Calculated properties

LaPt [P6$_{3}$/mmc, hexagonal] by rev-vdW-DF2 => volume of the unit cell (Z = 2) 107.7 Å³
VNbC$_{2}$ [P$\bar{6}$m2, hexagonal] by SevenNet-l3i5 (machine-learned potential) => volume of the unit cell 49.23 Å³, number of atoms in the cell 4